{"compound": "CoCuP", "space_group": "No. 129", "method": "DFT (r2SCAN)", "interband imaginary permittivity ε″ at 3 eV": 9.6, "interband imaginary permittivity ε″ at 5 eV": 6.5}
{"compound": "Mg8Ag2Au", "space_group": "No. 12", "method": "DFT (r2SCAN)", "interband imaginary permittivity ε″ at 0.5 eV": 111, "interband imaginary permittivity ε″ at 0.75 eV": 51, "interband imaginary permittivity ε″ at 1 eV": 27, "interband imaginary permittivity ε″ at 1.25 eV": 23, "interband imaginary permittivity ε″ at 1.5 eV": 29, "interband imaginary permittivity ε″ at 2 eV": 18}
{"compound": "Mg8Sn2Si", "space_group": "No. 12", "method": "DFT (r2SCAN)", "interband imaginary permittivity ε″ at 3 eV": 18, "interband imaginary permittivity ε″ at 5 eV": 2.7}
{"compound": "Mo3N2", "space_group": "No. 166", "method": "DFT (r2SCAN)", "interband imaginary permittivity ε″ at 0.5 eV": 50, "interband imaginary permittivity ε″ at 0.75 eV": 43, "interband imaginary permittivity ε″ at 1 eV": 39, "interband imaginary permittivity ε″ at 1.25 eV": 28, "interband imaginary permittivity ε″ at 1.5 eV": 19, "interband imaginary permittivity ε″ at 2 eV": 17}